First-principles data

According to DFT-r2SCAN, GdNi (Cmcm) has a DOS at EF of 0.69 per eV per atom.